DFT results

In<sub>2</sub>GaAl<sub>2</sub>Sb<sub>5</sub> (I-4m2, no. 119) by r²SCAN -> volume of the conventional unit cell 631.6 Å³, number of formula units Z 2, volume per atom 31.58 Å³
InSbSe (Pbam, no. 55) by r²SCAN -> volume of the conventional unit cell 766.3 Å³, number of atoms in the cell 24
PtRhB2 (I-4m2) by r²SCAN -> volume of the conventional unit cell (8 atoms) 107.0 Å³, volume per atom 13.38 Å³
K3Mg20In14 (Pm-3m) by r²SCAN -> volume of the conventional unit cell 923.5 Å³, number of formula units Z 1
Mg<sub>3</sub>Pd<sub>4</sub>In<sub>2</sub> (R-3m, no. 166) by r2SCAN+rVV10 -> volume of the conventional unit cell (hexagonal axes) 470.1 Å³, number of formula units Z 3
AuCuSi (F-43m, no. 216) by SevenNet-0 (machine-learned potential) -> volume of the conventional unit cell (12 atoms) 192.2 Å³, volume per atom 16.02 Å³
MoRe (R-3m, no. 166) by PET-OMat-S (machine-learned potential) -> volume of the conventional unit cell (hexagonal axes) 92.71 Å³, number of atoms in the cell 6
Ba<sub>2</sub>ZnWO<sub>6</sub> (R-3m, no. 166) by PET-MAD-S 1.6 (machine-learned potential) -> volume of the conventional unit cell (hexagonal axes) 836.2 Å³, number of atoms in the cell 60, volume per atom 13.94 Å³
ordered In<sub>0.25</sub>Al<sub>0.75</sub>Se (P6<sub>3</sub>mc, no. 186) by CHGNet 0.3.0+D3(BJ) (machine-learned potential) -> volume of the conventional unit cell 385.2 Å³, number of atoms in the cell 16, volume per atom 24.07 Å³
RbFeCl4 (I41/a, No. 88) by r2SCAN+U -> volume of the conventional unit cell (24 atoms) 752.9 Å³
SrAg<sub>2</sub>Te<sub>2</sub> (P-3m1, no. 164) by PET-OMAD-S (machine-learned potential) -> volume of the conventional unit cell 140.5 Å³, number of atoms in the cell 5
Mn<sub>2</sub>Ga<sub>6</sub>P (Cmm2, no. 35) by r²SCAN -> volume of the conventional unit cell 2523 Å³, number of atoms in the cell 144, volume per atom 17.52 Å³